Simulation summary

Sr$_{2}$AuIn$_{3}$ (Cm, No. 8) was studied in Eliashberg theory (on r2SCAN's linear response, with PBEsol's spin-orbit correction), where its γ (r2SCAN, with SOC correction if any) equals 9.54 mJ/(mol K²), its anisotropic Migdal–Eliashberg critical temperature T$_{c}$ (r²SCAN, SOC-corrected where applicable) equals 0.2 K, its r2SCAN e-ph coupling parameter λ (incl. SOC correction, if any) equals 0.41, its r2SCAN superconducting transition temperature from isotropic Eliashberg theory including any spin-orbit correction equals 0.2 K, its defect-free London length λ$_{L}$ calculated with r2SCAN, including the spin-orbit correction if any equals 69 nm and its coherence length ξ of the defect-free superconductor from r2SCAN, with any correction for spin-orbit interaction equals 2602 nm.
ZrNbC$_{2}$ (R$\bar{3}$m, No. 166) (spin-orbit: if heavy) was studied in r2SCAN with the coupling to phonons, where its γ (r2SCAN, with SOC correction if any) equals 4.67 mJ/(mol K²).
Sc$_{3}$SnO (P4/mbm, No. 127) was studied in Eliashberg theory (on r2SCAN's linear response, with PBEsol's spin-orbit correction), where its γ (r2SCAN, with SOC correction if any) equals 9.23 mJ/(mol K²), its anisotropic Migdal–Eliashberg critical temperature T$_{c}$ (r²SCAN, SOC-corrected where applicable) equals 0.1 K, its electron-phonon coupling constant λ equals 0.34, its r2SCAN superconducting transition temperature from isotropic Eliashberg theory including any spin-orbit correction equals 0.0 K, its λ × mean-squared phonon energy from r2SCAN (SOC correction included, if any) equals 224 meV² and its α²F-weighted log-average phonon energy from r2SCAN, including any correction for SOC equals 20.4 meV.
Within Eliashberg theory (on r2SCAN's linear response, with PBEsol's spin-orbit correction), Sc$_{3}$Te$_{2}$Se$_{2}$ (C2/m, No. 12) is found to have a γ (r2SCAN, with SOC correction if any) of 6.72 mJ/(mol K²), an anisotropic Migdal–Eliashberg critical temperature T$_{c}$ (r²SCAN, SOC-corrected where applicable) of 0.0 K, an electron-phonon coupling constant λ of 0.23, a r2SCAN superconducting transition temperature from isotropic Eliashberg theory including any spin-orbit correction of 0.0 K, a λ × mean-squared phonon energy from r2SCAN (SOC correction included, if any) of 92 meV² and an electron-phonon-coupling-weighted log-average phonon energy of 17.0 meV.
Within r2SCAN with the coupling to phonons, L12 ScAl3 (Pm-3m) (spin-orbit: if heavy) is found to have a γ (r2SCAN, with SOC correction if any) of 3.30 mJ/(mol K²).
Within Eliashberg theory (on r2SCAN's linear response, with PBEsol's spin-orbit correction), Hf$_{6}$CoBi$_{2}$ (P$\bar{6}$2m, No. 189) is found to have a γ (r2SCAN, with SOC correction if any) of 18.64 mJ/(mol K²), an anisotropic Migdal–Eliashberg critical temperature T$_{c}$ (r²SCAN, SOC-corrected where applicable) of 1.3 K, an electron-phonon coupling constant λ of 0.57, a r2SCAN superconducting transition temperature from isotropic Eliashberg theory including any spin-orbit correction of 1.2 K, a defect-free London length λ$_{L}$ calculated with r2SCAN, including the spin-orbit correction if any of 77 nm and a coherence length ξ of the defect-free superconductor from r2SCAN, with any correction for spin-orbit interaction of 275 nm.
CoIn$_{3}$ (P4$_{2}$/mnm, No. 136) was studied in r2SCAN with the coupling to phonons, where its γ (r2SCAN, with SOC correction if any) equals 2.50 mJ/(mol K²).
Within r2SCAN with the coupling to phonons, CaCu4P2 (P42/mnm) is found to have a γ (r2SCAN, with SOC correction if any) of 3.09 mJ/(mol K²).
SrSi2 (P63/mmc) (spin-orbit: if heavy) was studied in r2SCAN with the coupling to phonons, where its γ (r2SCAN, with SOC correction if any) equals 2.79 mJ/(mol K²).
MoGeAs (C2/m) (spin-orbit: if heavy) was studied in r2SCAN with the coupling to phonons, where its γ (r2SCAN, with SOC correction if any) equals 1.83 mJ/(mol K²).
Mg$_{4}$RhPd$_{6}$As$_{6}$ (Im$\bar{3}$m, No. 229) (spin-orbit: if heavy) was studied in r2SCAN with the coupling to phonons, where its γ (r2SCAN, with SOC correction if any) equals 20.99 mJ/(mol K²).
Within r2SCAN with the coupling to phonons, Zr$_{4}$SiC$_{2}$ (Cmcm, No. 63) is found to have a γ (r2SCAN, with SOC correction if any) of 10.85 mJ/(mol K²).
Ti$_{2}$V$_{7}$Ag$_{3}$Cd$_{4}$ (P4/mmm, No. 123) (spin-orbit: if heavy) was studied in r2SCAN with the coupling to phonons, where its γ (r2SCAN, with SOC correction if any) equals 113.51 mJ/(mol K²).